DFT results

ZnAuMg6(100) surface (I4/mmm), 4.6 Å thick film / GGA-PBEsol / work function Φ: 3.89 eV
LaRh3Si2 (Imma), (110) surface, ending in Rh over La / r²SCAN / work function Φ: 3.07 eV
InPtRhSc(100) surface (I-4m2), 6.4 Å thick film / optB88-vdW / work function Φ: 4.20 eV
CdZr(110) surface (P4/nmm), 6.5 Å thick film / v2-sregTM / work function Φ: 3.78 eV
Ga2Mn2Si(0001) surface (P-3m1), 10.0 Å thick film / GGA-PBEsol / work function Φ: 4.50 eV
FeNbB(0001) surface (P-62m), top layer Nb3B, then Fe3B2 / r²SCAN / work function Φ: 4.00 eV
HoRh2Si2 (I4/mmm), (001) surface, ending in Ho over Si / r²SCAN / work function Φ: 2.81 eV
CuAg3(11-20) surface (R-3m), 7.0 Å thick film / GGA-PBEsol / work function Φ: 4.33 eV